Calculated properties

ZnBe2Se3 (space group Cc), Be 1s core level, reference: beryllium, in space group 194 / DFT-r2SCAN / binding energy E_B (E_VBM = 0) 112.17 eV / chemical shift of the core level 0.37 eV / initial-state component of the XPS chemical shift -0.16 eV / core-hole screening contribution to the binding energy shift 0.53 eV
ScCrO3 (space group Pnma), O 1s core level / r²SCAN+U / binding energy E_B (E_VBM = 0) 528.87 eV